Calculated properties

With SCAN, we obtain for α-Sr2CrO4 in I4/mmm (remark: other calculations of this phase find no net moment) a total spin moment of 2.00 μB/formula unit.

Calculations on Y2MnV3Al4C2 in Fmmm with AM05 (remark: not the ground state) yield a total spin moment of 1.91 μB/formula unit.

Calculations on CuNiWO4 in Cmcm with r2SCAN yield a total spin moment of 0.00 μB/formula unit.

Calculations on Pu$_{2}$BaF$_{8}$ in P-1 with r2SCAN yield a total spin moment of 0.00 μB/formula unit.

Calculations on NiCoSi$_{4}$ in P4/mmm with r2SCAN yield a total spin moment of 0.00 μB/formula unit.

Calculations on Pr6Zn5 in I4/mmm with r2SCAN (remark: 4f moments left out; the magnetic order is undecided) yield a total spin moment of 0.71 μB/formula unit.

Calculations on Ta6Cu4Ga3 in P212121 with r2SCAN yield a total spin moment of 0.00 μB/formula unit.

With r2SCAN, we obtain for Al$_{2}$Pt$_{2}$FeMnTi$_{2}$ in P-4m2 a total spin moment of 0.00 μB/formula unit.

Calculations on W$_{3}$Te$_{2}$S$_{15}$ in P1 with r2SCAN+rVV10 yield a total spin moment of 0.00 μB/formula unit.

With PBEsol, we obtain for Al$_{8}$Fe$_{4}$Hf in I4/mmm a total spin moment of 4.67 μB/formula unit.

Calculations on Co$_{3}$P$_{4}$O$_{14}$ in P2$_{1}$/c with r2SCAN+U yield a total spin moment of 0.00 μB/formula unit.

With HSE06, we obtain for Fe$_{2}$K$_{6}$O$_{5}$ in Cm a total spin moment of 0.00 μB/formula unit.

Calculations on CuSrO$_{6}$I in P312 with HSE06 (remark: other calculations of this phase find no net moment) yield a total spin moment of 2.00 μB/formula unit.

Calculations on Pt$_{2}$B in P6$_{3}$/mmc with vdW-DF-cx yield a total spin moment of 0.00 μB/formula unit.

Calculations on HfBe2 in P63/mmc with r2SCAN yield a total spin moment of 0.00 μB/formula unit.

Calculations on MnIr$_{5}$Hf$_{2}$ in Amm2 with rSCAN (remark: another spin order may be lower) yield a total spin moment of 3.65 μB/formula unit.

With LDA (VWN), we obtain for Cr$_{4}$CdMgSe$_{8}$ in F-43m a total spin moment of 12.00 μB/formula unit.

With PBEsol, we obtain for VO2 in I41/amd (remark: another spin order may be lower) a total spin moment of 1.00 μB/formula unit.

Calculations on Ag$_{3}$Co$_{3}$Fe$_{2}$ in P4mm with r2SCAN (remark: another spin order may be lower) yield a total spin moment of 11.55 μB/formula unit.

With r2SCAN, we obtain for Mn$_{4}$N$_{3}$ in P4/mmm a total spin moment of 0.55 μB/formula unit.

Calculations on ZnNi2WO6 in R3 with r2SCAN+U yield a total spin moment of 0.00 μB/formula unit.

Calculations on Pt$_{5}$Rh in C2/m with r2SCAN yield a total spin moment of 3.05 μB/formula unit.

With r2SCAN, we obtain for RuMgO$_{4}$ in I4$_{1}$md (remark: the magnetic order is undecided) a total spin moment of 2.00 μB/formula unit.

Calculations on Ga$_{2}$FeHf in Cmcm with HSE06 (remark: another spin order may be lower) yield a total spin moment of 2.26 μB/formula unit.

Calculations on FeCoPdRu in Pmmm with PBE (remark: another spin order may be lower) yield a total spin moment of 4.19 μB/formula unit.

With r2SCAN, we obtain for LaCu2Ge2 in I4/mmm a total spin moment of 0.00 μB/formula unit.

Calculations on Al$_{3}$Sr in P6$_{3}$/mmc with r2SCAN yield a total spin moment of 0.00 μB/formula unit.

With HSE06+D3, we obtain for Se$_{2}$O$_{5}$ in P2$_{1}$/c a total spin moment of 0.00 μB/formula unit.

Calculations on Al$_{4}$Co$_{5}$Si in P4/mmm with r2SCAN (remark: the magnetic order is undecided) yield a total spin moment of 1.70 μB/formula unit.

Calculations on RbClF in I4/mmm with PBE0 yield a total spin moment of 0.00 μB/formula unit.

With HSEsol, we obtain for LaCuSe2 in P21/c a total spin moment of 0.00 μB/formula unit.

With r2SCAN, we obtain for Cu$_{2}$Ge$_{2}$O$_{5}$ in Cc a total spin moment of 0.00 μB/formula unit.